Computed values

Task: estimate the HSE06 result for SrCaSe2 (space group P4/nmm).
Answer: calculated Eg 3.0 eV

Task: estimate the HSE06 result for SrAu4Ga2Sn (space group R-3m).
Answer: calculated Eg 0.0 eV

Task: estimate the HSE06 result for Pd3Au (space group I4/mmm) (-2.25% biaxial strain in the (100) plane, other dimensions held).
Answer: calculated Eg 0.0 eV

Task: estimate the HSE12s result for Pd3Hf (space group Pm-3m).
Answer: calculated Eg 0.0 eV

Task: estimate the HSE06 result for LiBaBiCl6 (space group P312).
Answer: calculated Eg 4.9 eV

Q: What does HISS give for AlNb2W3 (space group P4/mmm)?
A: The calculated Eg is 0.0 eV.

When SrRuO3 (Pnma) is measured, the band gap is 0 eV (a metal, no gap).
Q: What does GW (G0W0@HSE06) give for SrRuO3 (space group Cm)?
A: The calculated Eg is 1.1 eV.

As measured, Cu3AsSe4 (I-42m) has a band gap of 0.88 eV (298 K).
Q: What does TM give for Cu3AsSe4 (space group I-42m)?
A: The calculated Eg is 0.0 eV.

Q: What does HSE06 give for C7H6ClNS (space group P-1)?
A: The calculated Eg is 3.2 eV.

Q: What does HSE06 give for CsSbO3 (space group Fd-3m)?
A: The calculated Eg is 1.8 eV.

Q: What does HSE06 give for InSnMoO6 (space group P42nm)?
A: The calculated Eg is 2.3 eV.

Q: What does HSE06+D3(BJ) give for C6H2F4 (space group P21/c)?
A: The calculated Eg is 5.0 eV.

Q: What does r2SCAN give for CoNi5 (space group P4/mmm)?
A: The calculated Eg is 0.0 eV.

Task: estimate the r2SCAN result for BaZn3In (space group I4mm).
Answer: calculated Eg 0.0 eV

Q: What does HSE06 give for anhydrite (CaSO4) (space group Cmcm)?
A: The calculated Eg is 8.1 eV.

Task: estimate the sX-LDA result for Al2NP (space group Cm) (-1% uniaxial strain along [100]).
Answer: calculated Eg 0.6 eV

Task: estimate the r2SCAN result for Y3PdAl3Si2 (space group P-62m).
Answer: calculated Eg 0.0 eV

Task: estimate the N12-SX result for TaRhNi2 (space group P4/mmm).
Answer: calculated Eg 0.0 eV

Q: What does r2SCAN give for Co4As11Te (space group Cm)?
A: The calculated Eg is 0.0 eV.

Q: What does HSE06 give for BaCo2SbAs (space group I4mm)?
A: The calculated Eg is 0.0 eV.

Task: estimate the HSE06 result for Ba2AcNpN4 (space group P2/m).
Answer: calculated Eg 0.0 eV

Task: estimate the HSE06 result for AmCmV2O8 (space group I-4m2).
Answer: calculated Eg 3.1 eV

Q: What does HSE06 give for SrCa(O2)2 (space group C2)?
A: The calculated Eg is 5.1 eV.

Q: What does HSE06 give for In2Al4N3As3 (space group P3m1)?
A: The calculated Eg is 0.0 eV.